Calculated properties

We ran r2SCAN on L12 Pt<sub>3</sub>Ag in Pm-3m and found that its electrons per atom (filled shells, Pt 5d) is 9.0, its band centre from the Fermi level (filled shells, Pt 5d) is -3.03 eV, its electrons per atom (filled shells, Ag 4d) is 9.8 and its band centre from the Fermi level (filled shells, Ag 4d) is -4.47 eV.
When NiInSn in I4/mmm (on the lattice of NiAuSn) is calculated with PBEsol, the calculated band gap is 0.0 eV.
When tetragonal MgAu<sub>5</sub>Ge in P4/mmm is calculated with r2SCAN, the field gradient Vzz (Mg) is -0.13 ×10²¹ V/m², the field gradient's asymmetry (Mg) is 0.00, the quadrupole coupling size (Mg) is 0.618 MHz, the highest NQR line (Mg) is 0.185 MHz, the field gradient Vzz (Ge) is 5.66 ×10²¹ V/m² and the field gradient's asymmetry (Ge) is 0.00.
When triclinic ZnGa<sub>3</sub>ON<sub>3</sub> in P1 is calculated with r2SCAN, the elastic constant (C24) is 0.5 GPa, the elastic constant (C25) is -0.4 GPa, the elastic constant (C26) is 0.1 GPa, the elastic constant (C34) is 0.3 GPa, the elastic constant (C35) is 1.7 GPa and the elastic constant (C36) is 0.3 GPa.
We ran r2SCAN+rVV10 on OsO2F3 in Pc and found that its nearest neighbours (Os–O) is 1.65 Å and its nearest neighbours (Os–F) is 1.86 Å.
When orthorhombic Cu<sub>2</sub>GaAlO<sub>4</sub> in Pnnm is calculated with r2SCAN, the lowest optical phonon at the zone centre (negative if imaginary) is 62.78 cm⁻¹.
We ran r2SCAN on tetragonal TiNb<sub>2</sub>Al<sub>2</sub> in P4/mbm and found that its plasma frequency is 3.71 eV, its rms Fermi velocity is 3.61 ×10⁵ m/s, its resistivity times mean free path is 13.5 ×10⁻¹⁶ Ω m², its lowest plasma frequency is 2.45 eV, its highest plasma frequency is 5.41 eV and its resistivity times mean free path along best axis is 6.49 ×10⁻¹⁶ Ω m².
When triclinic C<sub>26</sub>H<sub>14</sub>Cl<sub>2</sub>N<sub>2</sub>O<sub>4</sub> in P-1 is calculated with HSE06, the calculated band gap is 1.7 eV.